Crystal; Space group; Theory; Calculated optimally tuned hybrid-functional separation between the lowest direct gap and the fundamental gap [eV]
orthorhombic LaRb5O4; Pmmn; an optimally tuned hybrid (PBE-based, with a spin-orbit correction); 0.00
rhombohedral lithium metaantimonate; R3c; an optimally tuned hybrid (PBE-based, with a spin-orbit correction); 0.11
rhombohedral Tl3AsS3; R3m; an optimally tuned hybrid (PBE-based, with a spin-orbit correction); 0.00
monoclinic lithium aluminum ditelluride; Cc; an optimally tuned hybrid (PBE-based, with a spin-orbit correction); 0.04
rhombohedral ZnCdNa2F6; R3; an optimally tuned hybrid (PBE-based, with a spin-orbit correction); 0.06
trigonal PbAs2O6; P-31m; an optimally tuned hybrid (PBE-based, with a spin-orbit correction); 0.35
cubic caesium hexafluorophosphate; Pa-3; an optimally tuned hybrid (PBE-based, with a spin-orbit correction); 0.06
rhombohedral Al2SbAsO6; R3; an optimally tuned hybrid (PBE-based, with a spin-orbit correction); 0.67